{"compound": "HfAu₂", "space_group": "I4/mmm, #139", "method": "DFT (PBEsol)", "volume of the unit cell [Å³]": 107.2, "number of formula units Z": 2}
{"compound": "Pb₂AlNbO₆", "space_group": "Fm3̄m, #225", "method": "N12-SX", "cell volume (Z = 4) [Å³]": 480.1, "volume per atom [Å³]": 12.00}
{"compound": "Pd₆CoSi₇", "space_group": "P4/mmm, #123", "method": "HSE06 hybrid DFT", "conventional cell volume (Z = 1) [Å³]": 187.1}
{"compound": "LaLuNb₂S₈", "space_group": "I4̄, #82", "method": "TM", "unit cell volume (24 atoms) [Å³]": 554.3, "volume per atom [Å³]": 23.09}
{"compound": "CsPb₂F₅", "space_group": "I4/mmm, #139", "method": "r2SCAN+rVV10", "cell volume (Z = 2) [Å³]": 297.3, "volume per atom [Å³]": 18.58}
{"compound": "CoGa₂", "space_group": "P4/mmm, #123", "method": "r2SCAN meta-GGA", "conventional cell volume (3 atoms) [Å³]": 42.00}
{"compound": "rock-salt tin monosulfide", "space_group": "Fm3̄m, #225", "method": "r2SCAN meta-GGA", "volume of the unit cell (Z = 4) [Å³]": 195.7}
{"compound": "Ti₄FeRu", "space_group": "Amm2, #38", "method": "r2SCAN meta-GGA", "cell volume V [Å³]": 177.8, "number of atoms in the cell": 12, "volume per atom [Å³]": 14.82}